DFT results

AgBi2Se4 (space group C2/m)
functional: r²SCAN+rVV10
Ag 4d orbital occupancy per atom: 9.7
centre of gravity of the occupied Ag 4d states with respect to the Fermi energy: -3.94 eV
Bi 6s orbital occupancy per atom: 1.9
centre of gravity of the occupied Bi 6s states with respect to the Fermi energy: -10.40 eV
Bi 6p orbital occupancy per atom: 2.4
Se 4p orbital occupancy per atom: 4.5

CoNiPt2 (space group Pmmm), Pmmm order with 17% unlike pairs
functional: PBEsol
lattice constant a: 2.664 Å
unit cell dimension b: 3.623 Å
c: 16.00 Å
ρ: 16.37 g/cm^3
mean nearest-neighbor separation: 2.610 Å

Y2MnO4(AsO4) (space group I-4m2), (310) surface, ending in O over O, O, YAs and O, from the bulk band edges
functional: HSE06
E_vac − E_VBM: 8.28 eV

LuCu2O4 (space group I41/a)
functional: r2SCAN
volume: 10.5 A^3/atom

Sr2Ag2ZrS5 (space group C2/m)
functional: r2SCAN
electron effective mass along b: 0.26 m₀
conduction-band effective mass at 10° from the a axis: 0.87 m₀
electron effective mass at 10° from the normal to the ab plane: 4.1 m₀

CaAcRhZn (space group Amm2)
functional: r2SCAN
electric field gradient Vzz at Ca: -0.38 ×10²¹ V/m²
asymmetry parameter of the electric field gradient at Ca: 0.13
magnitude of the Ca quadrupole coupling constant: 0.379 MHz
highest Ca NQR frequency: 0.081 MHz
electric field gradient Vzz at Ac: 10.4 ×10²¹ V/m²
asymmetry parameter of the electric field gradient at Ac: 0.65

perovskite gadolinium scandate
functional: r2SCAN
magnitude of the Sc quadrupole coupling constant: 6.22 MHz
highest Sc NQR frequency: 1.20 MHz

SrMgSe2 (space group R-3m)
functional: r²SCAN+rVV10
basal-plane hole effective mass: 1.0 m₀
mh* along c: 0.28 m₀

CaZn2P2 (0001) covered by NbB2 (0001)
functional: r²SCAN+rVV10
remark: this method failed a lab check: work of separation
ideal work of separation: 2.75 J m-2

magnesium gallate (MgGa2O4) (space group P4_122)
functional: r2SCAN
computed band gap Eg: 3.68 eV

YAgCdCl6 (space group P-31c)
functional: r²SCAN+SOC
valence-band spin splitting Δv: 0.00 meV
linear-in-k valence-band spin-splitting parameter: 0.00 eV Å
magnitude of the conduction-band spin splitting: 0.00 meV
conduction-band spin-splitting coefficient α: 0.00 eV Å

C9H11AlO2Se (space group P-1)
functional: r²SCAN+rVV10
b-axis hole effective mass: 2.7 m₀
valence-band hole effective mass at an angle of 8° to the reciprocal axis a*: 3.6 m₀
effective hole mass along a direction tilted 4° from the normal to the a–b plane: 12 m₀

Ni2AgGa2 (space group P4/mbm)
functional: r2SCAN
intraband plasma frequency: 5.19 eV
RMS Fermi velocity: 5.43 ×10⁵ m/s
ρλ: 11.9 ×10⁻¹⁶ Ω m²
lowest plasma frequency ωp: 4.90 eV
maximum plasma frequency: 5.73 eV
best-axis ρλ: 7.63 ×10⁻¹⁶ Ω m²

Pr4NS3Cl3 (space group P6_3mc)
functional: r2SCAN
remark: signs depend on the cell's orientation
piezoelectric modulus e15: 0.10 C/m2
piezoelectric modulus e31: 0.08 C/m2
piezoelectric modulus e33: -0.10 C/m2

ScMg2TiCu4 (space group P4/mmm)
functional: r2SCAN
N(EF): 0.65 per eV per atom

RbAuO2 (space group Cmcm)
functional: r2SCAN
ΔHf: -0.88 eV per atom

La2YAs3 (space group I4/mmm)
functional: r²SCAN+rVV10
La 5d orbital occupancy per atom: 2.0
La 4f orbital occupancy per atom: 0.2
centre of gravity of the occupied La 4f states with respect to the Fermi energy: -1.29 eV
Y 4d orbital occupancy per atom: 1.8
As 4s orbital occupancy per atom: 1.6
centre of gravity of the occupied As 4s states with respect to the Fermi energy: -9.75 eV

Zn3Se2S (space group Cc), vacancy on the selenium sublattice, site 4a at 0.38 0.25 0.63
functional: HSE06
remark: further charges may be stable
(2+/0) CTL above the VBM: 1.49 eV
(2+/0) CTL below the CBM: 1.19 eV

Li3PmTb2Se6 (space group C2/m)
functional: r2SCAN
remark: 4f levels left out
hull distance: 1 meV per atom
ρ: 5.58 g/cm^3

Nb6InBi (space group Pm-3), (221) surface plane
functional: r2SCAN
surface formation energy: 1.91 J m-2

BaAg2SiTe2S2 (space group Fmm2)
functional: HSE06
computed band gap Eg: 1.73 eV

La12Ni6Te (space group Im-3)
functional: r2SCAN
Te 5s orbital occupancy per atom: 1.7
centre of gravity of the occupied Te 5s states with respect to the Fermi energy: -12.04 eV
Te 5p orbital occupancy per atom: 4.5
centre of gravity of the occupied Te 5p states with respect to the Fermi energy: -3.86 eV

CaMgPt6 (space group Fm-3m)
functional: r2SCAN
bulk modulus B0: 181 GPa

orthorhombic lead magnesium tungstate
functional: r2SCAN
electric field gradient Vzz at W: 13.7 ×10²¹ V/m²
asymmetry parameter of the electric field gradient at W: 0.57